Computed values

U₃BC₃ (P4/nmm) by r2SCAN => enthalpy of formation -0.35 eV per atom